DFT results

r²SCAN+rVV10 run on orthorhombic Y4C5(010)/cubic Mg2Sn(110) stack (remark: this method failed a lab check: work of separation) finished: work of separation (WoS) = 1.63 J m-2
r²SCAN+rVV10 run on Tl(0001) on VB(111) (CrB structure) finished: interfacial cleavage energy = 1.58 J m-2, work of adhesion (capped at twice the metal surface energy) = 0.94 J m-2, equilibrium contact angle = 0 deg, metal–substrate distance = 2.26 Å
r²SCAN+rVV10 run on TiSi2(111) (Fddd)/anti-ThCr2Si2-type Gd2BiO2(103) stack finished: work of separation (WoS) = 1.09 J m-2, minimum interfacial distance = 1.71 Å, interfacial contact potential = 0.814 eV
r²SCAN+rVV10 run on Cmcm Sr3Sn2O7(100) on Fm-3m MgS(100) finished: work of separation (WoS) = 0.68 J m-2, minimum interfacial distance = 1.98 Å, interface dipole = -2.55 eV
r²SCAN+rVV10 run on rhombohedral BaTiO3(11-20)/cubic SrZrO3(110) stack finished: work of separation (WoS) = 2.74 J m-2, minimum interfacial distance = 2.04 Å, interface dipole = -0.12 eV
r²SCAN+rVV10 run on rhombohedral LaCuO2(01-12)/orthorhombic GeSe(100) stack finished: work of separation (WoS) = 0.607 J m-2, minimum interfacial distance = 2.00 Å, interface dipole = -1.00 eV
r²SCAN+rVV10 run on Mo(110) on HfSiO4(100) (zircon structure) (remark: this method failed a lab check: a work of adhesion's change between two substrates) finished: interfacial cleavage energy = 1.26 J m-2, work of adhesion (capped at twice the metal surface energy) = 1.26 J m-2, equilibrium contact angle = 129 deg
r²SCAN+rVV10 run on Li(110) on a MgAl2O4(001) substrate (remark: this method failed its lab check) finished: interfacial cleavage energy = 0.75 J m-2, work of adhesion (capped at twice the metal surface energy) = 0.75 J m-2